Calculated properties

LDA+U run on cubic LaAlO3 (space group Pm-3m) finished: conventional cell volume = 52.63 Å³, number of formula units Z = 1
r2SCAN+D3(BJ) run on rhombohedral In7PAs6 (space group R3) finished: conventional cell volume (hexagonal axes, 42 atoms) = 1162 Å³